- hexagonal-diamond Ge in P63/mmc, single vacancy (V_Ge), in the growth regime where the defect forms most readily: r2SCAN with HSE06 band edges (remark: In silicon so small a cell misses the pairing of the vacancy's bonds, so +1 comes out stable, which it isn't, and in r2SCAN the levels were 0.4 eV off) defect formation energy at mid-gap 2.52 eV
- FePS in P21/c, S vacancy, in the growth that favours it most: r2SCAN with HSE06 band edges defect formation energy at mid-gap 3.04 eV
- h-BN in P63/mmc, P on N's site, in the growth that favours it most: r2SCAN+rVV10 with HSE06 band edges defect formation energy at mid-gap 3.63 eV
- ZrS2 in P63mc, sulfur-site fluorine (F_S), 2a position (0, 0, 0.12), optimal growth conditions for forming this defect: r2SCAN+rVV10 with HSE06 band edges defect formation energy at mid-gap 0.31 eV
- ordered MoSe1.5S0.5 in P3m1, selenium-site nitrogen (N_Se), 1b site (1/3, 2/3, 0.87), under the growth conditions most favorable for the defect: r2SCAN+rVV10 with HSE06 band edges defect formation energy at mid-gap 1.15 eV
- BaSr4Au2O8 in I4/mmm, strontium-on-barium antisite (Sr_Ba), in the growth regime where the defect forms most readily: r2SCAN with HSE06 band edges (remark: Its formation energy is below zero at every Fermi level, so either the crystal takes up this defect in bulk, or a competing phase that would limit it isn't listed) defect formation energy at mid-gap -0.11 eV
- SrBe3O4 in P-62c, interstitial oxygen (O_i), in the growth regime where the defect forms most readily: r2SCAN with HSE06 band edges defect formation energy at mid-gap 0.27 eV
- Ba3Al3As5 in R-3c, interstitial As, in the growth that favours it most: r2SCAN+rVV10 with HSE06 band edges defect formation energy at mid-gap 0.88 eV
- La2Ti2SiO9 in C2/m, silicon-on-titanium antisite (Si_Ti), 4g site at (0, 0.24, 0), under growth conditions most favorable to the defect: r2SCAN with HSE06 band edges defect formation energy at mid-gap 0.41 eV
- CaSn2F6 in P-1, tin-on-calcium antisite (Sn_Ca), in the growth regime where the defect forms most readily: r2SCAN+rVV10 with HSE06 band edges (remark: further charges may be stable) defect formation energy at mid-gap 0.42 eV
- Mg2Ge3O8 in C2/m, oxygen-site fluorine (F_O), 8j site at (0.11, 0.23, 0.87), most favorable growth conditions for the defect: r2SCAN with HSE06 band edges defect formation energy at mid-gap 0.24 eV
- Hf2Pd2AlSb in I-42d, antimony-site germanium (Ge_Sb), in the growth regime where the defect forms most readily: r2SCAN with HSE06 band edges defect formation energy at mid-gap 0.85 eV
- SrMgP3O2N5 in P21/c, magnesium vacancy (V_Mg), in the growth regime where the defect forms most readily: r2SCAN with HSE06 band edges (remark: further charges may be stable) defect formation energy at mid-gap 1.42 eV
- Sm3Au3Bi4 in I-43d, gold-site barium (Ba_Au), in the growth regime where the defect forms most readily: r2SCAN+rVV10 with HSE06 band edges defect formation energy at mid-gap 5.46 eV
- SrCuSeF in P4/nmm, copper-site chromium (Cr_Cu), in the growth regime where the defect forms most readily: r2SCAN with HSE06 band edges defect formation energy at mid-gap 1.57 eV
- ZnInGaO4 in Cmcm, Sn on In's site, in the growth that favours it most: r2SCAN with HSE06 band edges defect formation energy at mid-gap -1.22 eV
- MgCdTeSe in R3m, magnesium-site cobalt (Co_Mg), in the growth regime where the defect forms most readily: r2SCAN+rVV10 with HSE06 band edges defect formation energy at mid-gap 0.45 eV
- ordered In0.75Al0.25N in Cm, indium-site magnesium (Mg_In), Wyckoff 2a, (x, y, z) = (0, 0, 0), μ_i fixed by the compound's decomposition products: r2SCAN with HSE06 band edges (remark: further charges may be stable) defect formation energy at mid-gap 1.10 eV
- rock-salt SrSe in Fm-3m, selenium-site fluorine (F_Se), in the growth regime where the defect forms most readily: r2SCAN+rVV10 with HSE06 band edges (remark: further charges may be stable) defect formation energy at mid-gap -0.03 eV
- InSbSe in Cm, selenium-site arsenic (As_Se), 2a position (0.42, 0, 0.74), optimal growth conditions for forming this defect: r2SCAN+rVV10 with HSE06 band edges defect formation energy at mid-gap 0.64 eV
- K2NiF4-type Ba2SnO4, tin-site aluminum (Al_Sn), in the growth regime where the defect forms most readily: r2SCAN with HSE06 band edges (remark: further charges may be stable) defect formation energy at mid-gap 0.40 eV
- Be2GeSiP4 in I-4, germanium vacancy (V_Ge), in the growth regime where the defect forms most readily: r2SCAN with HSE06 band edges (remark: further charges may be stable) defect formation energy at mid-gap 2.79 eV
- Ba4Zr3O10 in I4/mmm, zirconium vacancy (V_Zr), 4e (0, 0, 0.14), under optimal growth conditions for forming this defect: r2SCAN with HSE06 band edges (remark: further charges may be stable) defect formation energy at mid-gap 2.40 eV
- CdSnF6 in R-3, fluorine vacancy (V_F), in the growth regime where the defect forms most readily: r2SCAN with HSE06 band edges defect formation energy at mid-gap -0.10 eV
- Rb2GeS3 in C2/m, sulfur-on-germanium antisite (S_Ge), in the growth regime where the defect forms most readily: r2SCAN+rVV10 with HSE06 band edges defect formation energy at mid-gap 0.81 eV
- Mg2ZnO3 in Cmc21, interstitial oxygen (O_i), in the growth regime where the defect forms most readily: r2SCAN with HSE06 band edges (remark: further charges may be stable) defect formation energy at mid-gap 2.53 eV
- alpha-AgSbS2 in C2/c, sulfur vacancy (V_S), 8f position, fractional coordinates 0.14, 0.15, 0.7, synthesis conditions most favouring the defect: r2SCAN with HSE06 band edges (remark: further charges may be stable) defect formation energy at mid-gap 0.91 eV
- Ba2TiSnO6 in Fm-3m, barium-site potassium (K_Ba), in the growth regime where the defect forms most readily: r2SCAN with HSE06 band edges (remark: further charges may be stable) defect formation energy at mid-gap -0.11 eV
- AgCuGeSe3 in Cc, copper-site nickel (Ni_Cu), in the growth regime where the defect forms most readily: r2SCAN with HSE06 band edges defect formation energy at mid-gap 0.62 eV
- Ag2BeGeS4 in I-4, Ge on Be's site, in the growth that favours it most: r2SCAN with HSE06 band edges (remark: further charges may be stable) defect formation energy at mid-gap 1.22 eV
- SrMgSi in Pnma, Al on Mg's site, in the growth that favours it most: r2SCAN with HSE06 band edges defect formation energy at mid-gap 0.33 eV
- TiSiO4 in F-43m, titanium-site cobalt (Co_Ti), in the growth regime where the defect forms most readily: r2SCAN with HSE06 band edges defect formation energy at mid-gap 1.75 eV